Simulation summary

[an optimally tuned hybrid (PBE-based)] tetragonal AgAlHg2Te4 (space group I-42m, No. 121): tuned share of exact exchange at short range = 30.7 %, spread of the Wannier function that it's tuned on = 4.24 Å²
[HSE] rhombohedral La2MgO6Ru (space group R-3, No. 148): electronic permittivity = 4.96, refractive index = 2.23, birefringence = 0.033, reflectance below the gap = 0.145, electronic polarisability = 16.6 Å³ per formula unit
[PBEsol, with the gap widened to HSE06's] orthorhombic ordered In0.5Al0.5N (space group Pmc2_1, No. 26): electronic permittivity with the gap widened to HSE06's = 5.2, static permittivity with the gap widened to HSE06's = 9.8
[r2SCAN shifted to the HSE06 gap] Cu3SbS3 (space group P21/c): calculated onset above band gap = 0.31 eV, onset of direct absorption at 10 per μm = 2.70 eV, direct absorption at 589 nm = 1.2 per μm, efficiency of an ideal solar cell 0.5 μm thick by direct absorption = 18.5 %
[r²SCAN] monoclinic Ag2O3Ti(110) surface (space group C2/c, No. 15), terminated by half a plane of Ag over O: surface energy = 0.76 J/m2
[r2SCAN+rVV10] triclinic C16H14CdN6S4 (space group P-1, No. 2): mean Bader basin volume (Cd) = 15.3 Å³, mean Bader basin volume (C) = 10.7 Å³, mean Bader basin volume (N) = 17.6 Å³, mean Bader basin volume (H) = 5.5 Å³, mean Bader basin volume (S) = 31.4 Å³
[r²SCAN] coesite (O2Si) (space group C2/c, No. 15), (001) facet (remark: may be polar): surface energy = 2.22 J/m2 [observed: O2Si (amorphous): mean surface energy = 0.259 J/m² (296 K, heat of solution)]
[TM] B2 AlRu (space group Pm-3m, No. 221), +1.5% shear deformation between [001] and [110]: density of states within about 0.2 eV of the Fermi level = 0.789 states/eV per atom, mean Fermi velocity = 5.582 10⁵ m/s, energy relative to the unstrained cell = 1.311 meV/atom, shear stress = 2.114 GPa
[r²SCAN] Pt (space group Pm-3n): formation energy = 0.27 eV/atom
[r²SCAN] Y2MnGa6 (space group Fm-3m): magnetic moment = 0.29 μB/atom
[r²SCAN] tetragonal ordered Mg0.5Cd0.5S (space group P-4m2, No. 115): strongest Raman line = 71 cm-1, strongest Raman line percent of area = 48, strongest Raman line efficiency = 110 ×10⁻⁹ per cm per sr, total Raman efficiency = 230 ×10⁻⁹ per cm per sr, mean electronic permittivity = 4.53
[HSE06 + SOC] orthorhombic Ga2Ru (space group Fddd, No. 70), free carriers (electrons): Seebeck coefficient at 900 K (doping 1e+18 per cm³) = 219 μV/K, Seebeck coefficient at 900 K (doping 1e+19 per cm³) = -237 μV/K, Seebeck coefficient at 900 K (doping 1e+20 per cm³) = -417 μV/K, Seebeck coefficient at 900 K (doping 1e+21 per cm³) = -229 μV/K
[LDA] tetragonal Al2GaN3 (space group I4/mmm, No. 139), +0.8% equibiaxial strain in (001): volume = 8.6 Å³/atom
[r2SCAN+rVV10] monoclinic As2GaRb2 (space group P2_1/c, No. 14): mean Bader basin volume (Rb) = 30.4 Å³, mean Bader basin volume (Ga) = 22.4 Å³, mean Bader basin volume (As) = 41.5 Å³
[r2SCAN+rVV10] monoclinic AsAuLa4S2 (space group P2/m, No. 10): colour CIELAB (L*) = 53, colour CIELAB (a*) = 5, colour CIELAB (b*) = -4, colour CIELAB (C*) = 6
[r2SCAN+U] tetragonal CrCuO6Te (space group P4_2nm, No. 102): magnetisation = 0.13 T, spin polarisation at Fermi level = 100 %
[r2SCAN+rVV10] tetragonal Cr5B3(101) grown on hexagonal WC(10-10): work of separation = 5.77 J/m², shortest distance across = 1.55 Å, contact potential = -0.662 eV
[r2SCAN+rVV10 with HSE06 band edges] R-3c Cr2O3(10-11) on Fm-3m BaTe(100): valence offset (film less substrate) = -1.72 eV, conduction offset (film less substrate) = 0.785 eV
[r²SCAN] tetragonal Cu2InPt6 (space group P4_2/mnm, No. 136): absorption of a small sphere in water (400 to 700 nm) = 15 μm²/μm³, absorption of a small sphere in water (700 to 1350 nm) = 3.0 μm²/μm³
[r²SCAN] Tl on a ZnS(001) substrate: interface energy = 0.265 J/m²
[PBEsol+SOC] rhombohedral F6FeLi (space group R-3, No. 148), +5.4% shear deformation between [0001] and [11-20]: largest spin moment on one atom = 2.255 μB, largest orbital moment on one atom, in size = 0.008 μB
[HSE06 + SOC] AlxGa1−xAs (x = 0.6875)/In0.1875Al0.5625Ga0.25As heterojunction, (110) orientation, at the in-plane lattice constant of GaAs0.5625P0.4375: electron barrier from the first layer into the second = -0.144 eV, hole barrier from the first layer into the second = -0.175 eV, calculated first layer's gap = 1.71 eV, calculated second layer's gap = 1.39 eV
[r²SCAN] orthorhombic AlGe2Ni8 (space group Immm, No. 71): width of hyperbolic range = 0.00 eV, mean interband ε2 from 800 to 2500 nm = 50
[HISS] tetragonal As2Ga4PSb (space group P-4m2, No. 115) (remark: doubtful): electron effective mass = 0.16 m_e